Computed values

r2SCAN with spin–orbit coupling gives Ge2 N2 Sr3 in #11 (remark: The undoped crystal's own electrons and holes change the coefficient by 10 μV/K or more up to 10²¹ per cm³ at 300 K, up to 10²¹ at 600 K and up to 10²¹ at 900 K, and the second set's often at heavier doping and lower temperature too. Those values, of which some even have their sign reversed, hang on the overlap, and on giving electrons and holes the same relaxation time. r2SCAN can close a real gap. HSE06 gives these bands no gap) a σ/τ (undoped, best-conducting axis, 300 K) of 310 ×10¹⁸ per Ω m s, a σ/τ (undoped, best-conducting axis, 600 K) of 310 ×10¹⁸ per Ω m s, a σ/τ (undoped, best-conducting axis, 900 K) of 300 ×10¹⁸ per Ω m s, a relaxation-time-normalized conductivity at room temperature (undoped, second-highest principal value) of 7.6 ×10¹⁸ per Ω m s, a relaxation-time-normalized conductivity at 600 K (undoped, second-highest principal value) of 7.5 ×10¹⁸ per Ω m s and a relaxation-time-normalized conductivity at 900 K (undoped, second-highest principal value) of 7.4 ×10¹⁸ per Ω m s. r2SCAN with spin–orbit coupling predicts that Sb8Se9S3 in P-1 (remark: The undoped crystal's own electrons and holes change the coefficient by 10 μV/K or more up to 10¹⁸ per cm³ at 900 K, and the second set's often at heavier doping and lower temperature too. Those values hang on the gap, and on giving electrons and holes the same relaxation time. r2SCAN usually makes a gap too narrow. In the DFT code and without spin-orbit coupling, HSE06 gives these bands a gap of 1.48 eV) has an intrinsic σ/τ at 600 K of 0.00023 ×10¹⁸ per Ω m s and an intrinsic σ/τ at 900 K of 0.014 ×10¹⁸ per Ω m s. r2SCAN with spin–orbit coupling predicts that Ca5 P8 in #12 has an intrinsic σ/τ at 900 K of 0.0021 ×10¹⁸ per Ω m s. r2SCAN with spin–orbit coupling gives P1 Sb1 Sr2 Zn1 in #11 (remark: The undoped crystal's own electrons and holes change the coefficient by 10 μV/K or more up to 10¹⁸ per cm³ at 900 K, and the second set's often at heavier doping and lower temperature too. Those values hang on the gap, and on giving electrons and holes the same relaxation time. r2SCAN usually makes a gap too narrow. HSE06 gives these bands a gap of 0.97 eV) a σ/τ (undoped, best-conducting axis, 600 K) of 0.023 ×10¹⁸ per Ω m s, a σ/τ (undoped, best-conducting axis, 900 K) of 0.35 ×10¹⁸ per Ω m s, a relaxation-time-normalized conductivity at 600 K (undoped, second-highest principal value) of 0.0057 ×10¹⁸ per Ω m s, a relaxation-time-normalized conductivity at 900 K (undoped, second-highest principal value) of 0.085 ×10¹⁸ per Ω m s, an intrinsic conductivity per relaxation time σ/τ at 600 K along the least conductive axis of 0.0048 ×10¹⁸ per Ω m s and an intrinsic conductivity per relaxation time σ/τ at 900 K along the least conductive axis of 0.068 ×10¹⁸ per Ω m s. HSE06 with spin–orbit coupling gives GaGeSe in R-3m a σa/τ (undoped, 600 K) of 0.00023 ×10¹⁸ per Ω m s, a σa/τ (undoped, 900 K) of 0.010 ×10¹⁸ per Ω m s, an undoped electrical conductivity over relaxation time along the c axis at 600 K of 0.00027 ×10¹⁸ per Ω m s and an undoped electrical conductivity over relaxation time along the c axis at 900 K of 0.011 ×10¹⁸ per Ω m s. r2SCAN with spin–orbit coupling predicts that Ge1 In2 S4 in #62 (remark: The undoped crystal's own electrons and holes change the coefficient by 10 μV/K or more up to 10¹⁸ per cm³ at 900 K, and the second set's often at heavier doping and lower temperature too. Those values hang on the gap, and on giving electrons and holes the same relaxation time. r2SCAN usually makes a gap too narrow. HSE06 gives these bands a gap of 1.30 eV) has a σa/τ (undoped, 600 K) of 0.00049 ×10¹⁸ per Ω m s, a σa/τ (undoped, 900 K) of 0.017 ×10¹⁸ per Ω m s, an undoped electrical conductivity over relaxation time along the b axis at 600 K of 0.00092 ×10¹⁸ per Ω m s, an undoped electrical conductivity over relaxation time along the b axis at 900 K of 0.032 ×10¹⁸ per Ω m s, an undoped electrical conductivity over relaxation time along the c axis at 600 K of 0.00035 ×10¹⁸ per Ω m s and an undoped electrical conductivity over relaxation time along the c axis at 900 K of 0.011 ×10¹⁸ per Ω m s. r2SCAN with spin–orbit coupling gives vacancy-ordered double perovskite rubidium hexaiodoplatinate (remark: The undoped crystal's own electrons and holes change the coefficient by 10 μV/K or more up to 10¹⁹ per cm³ at 600 K and up to 10²⁰ at 900 K, and the second set's often at heavier doping and lower temperature too. Those values, of which some even have their sign reversed, hang on the gap, and on giving electrons and holes the same relaxation time. r2SCAN usually makes a gap too narrow. HSE06 gives these bands a gap of 0.91 eV) an intrinsic σ/τ at room temperature of 0.0014 ×10¹⁸ per Ω m s, an intrinsic σ/τ at 600 K of 0.19 ×10¹⁸ per Ω m s and an intrinsic σ/τ at 900 K of 1.2 ×10¹⁸ per Ω m s. r2SCAN with spin–orbit coupling gives BeSiAsP in Cc an intrinsic σ/τ at 600 K of 2.8e-05 ×10¹⁸ per Ω m s and an intrinsic σ/τ at 900 K of 0.0039 ×10¹⁸ per Ω m s. HSE06 with spin–orbit coupling gives P2 S3 Se3 Sn1 in #146 an intrinsic σ/τ at 900 K of 0.00083 ×10¹⁸ per Ω m s. HSE06 with spin–orbit coupling gives N1 Nb1 O3 Sr2 in #63 an intrinsic σ/τ at 900 K of 0.0010 ×10¹⁸ per Ω m s. HSE06 with spin–orbit coupling predicts that Ge1 Ni1 Zr1 in #62 has an intrinsic σ/τ at room temperature of 31 ×10¹⁸ per Ω m s, an intrinsic σ/τ at 600 K of 32 ×10¹⁸ per Ω m s and an intrinsic σ/τ at 900 K of 37 ×10¹⁸ per Ω m s. r2SCAN with spin–orbit coupling gives Ag1 Cu1 In2 Te4 in #82 (remark: The undoped crystal's own electrons and holes change the coefficient by 10 μV/K or more up to 10¹⁸ per cm³ at 600 K and up to 10¹⁹ at 900 K, and the second set's often at heavier doping and lower temperature too. Those values, of which some even have their sign reversed, hang on the gap, and on giving electrons and holes the same relaxation time. r2SCAN usually makes a gap too narrow. HSE06 gives these bands a gap of 0.75 eV) a σa/τ (undoped, 300 K) of 0.0035 ×10¹⁸ per Ω m s, a σa/τ (undoped, 600 K) of 0.15 ×10¹⁸ per Ω m s, a σa/τ (undoped, 900 K) of 0.64 ×10¹⁸ per Ω m s, an undoped electrical conductivity over relaxation time along the c axis at room temperature of 0.0032 ×10¹⁸ per Ω m s, an undoped electrical conductivity over relaxation time along the c axis at 600 K of 0.14 ×10¹⁸ per Ω m s and an undoped electrical conductivity over relaxation time along the c axis at 900 K of 0.57 ×10¹⁸ per Ω m s. r2SCAN with spin–orbit coupling predicts that Ge1 Pt1 Se3 in #12 (remark: The undoped crystal's own electrons and holes change the coefficient by 10 μV/K or more up to 10¹⁸ per cm³ at 900 K, and the second set's often at heavier doping and lower temperature too. Those values hang on the gap, and on giving electrons and holes the same relaxation time. r2SCAN usually makes a gap too narrow. HSE06 gives these bands a gap of 1.34 eV) has a σ/τ (undoped, best-conducting axis, 600 K) of 0.0017 ×10¹⁸ per Ω m s, a σ/τ (undoped, best-conducting axis, 900 K) of 0.039 ×10¹⁸ per Ω m s, a relaxation-time-normalized conductivity at 600 K (undoped, second-highest principal value) of 0.0015 ×10¹⁸ per Ω m s, a relaxation-time-normalized conductivity at 900 K (undoped, second-highest principal value) of 0.035 ×10¹⁸ per Ω m s, an intrinsic conductivity per relaxation time σ/τ at 600 K along the least conductive axis of 0.0010 ×10¹⁸ per Ω m s and an intrinsic conductivity per relaxation time σ/τ at 900 K along the least conductive axis of 0.029 ×10¹⁸ per Ω m s. HSE06 with spin–orbit coupling predicts that Cu2 Se1 Sn1 Te3 Zn1 in #8 has an intrinsic conductivity per relaxation time σ/τ at room temperature along the least conductive axis of 0.0033 ×10¹⁸ per Ω m s, an intrinsic conductivity per relaxation time σ/τ at 600 K along the least conductive axis of 0.14 ×10¹⁸ per Ω m s and an intrinsic conductivity per relaxation time σ/τ at 900 K along the least conductive axis of 0.69 ×10¹⁸ per Ω m s. HSE06 with spin–orbit coupling gives BaSr3Bi2O in I4mm an intrinsic σ/τ at 600 K of 0.0050 ×10¹⁸ per Ω m s and an intrinsic σ/τ at 900 K of 0.075 ×10¹⁸ per Ω m s. r2SCAN with spin–orbit coupling predicts that Al1 Ga1 Se1 Te3 Zn1 in #1 has an intrinsic σ/τ at 900 K of 0.00042 ×10¹⁸ per Ω m s.